{"formula": "SrCO3", "sg": "Imm2", "xc": "r2SCAN", "lowest optical phonon at the zone centre (negative if imaginary) [cm⁻¹]": 100.5}
{"formula": "HfAsTe", "sg": "Immm", "xc": "r²SCAN+rVV10", "formation energy [eV per atom]": -0.93}
{"formula": "amorphous Si37C31H18N14 at 2.300 g/cm³", "xc": "r²SCAN with HSE06's shift", "remark": "a learned potential made the glass; this method failed a lab check: refractive index", "refractive index at 633 nm": 2.223}
{"formula": "FrGaS2", "sg": "C2/c", "xc": "r²SCAN+rVV10", "volume [Å³ per atom]": 31.3}
{"formula": "TmAu(111) [Pm-3m]/BaAgSb(0001) [P63/mmc]", "xc": "r²SCAN+rVV10", "shortest distance across [Å]": 3.13, "interface dipole [eV]": 1.45}
{"formula": "AlIrMnCr", "sg": "F-43m", "xc": "r²SCAN + spin-orbit coupling", "orbital moments (spins along a, Cr) [μB]": 0.018, "orbital moments (spins along a, Mn) [μB]": 0.030, "orbital moments (spins along a, Ir) [μB]": -0.006}
{"formula": "(010)-oriented CaSr5O6 surface", "sg": "C2/m", "case": "slab thickness = 10.8 Å", "xc": "r²SCAN+D3(BJ)", "surface electron affinity [eV]": 0.92}
{"formula": "NiDyGe2", "sg": "Immm", "xc": "r2SCAN", "formation energy [eV per atom]": -0.74}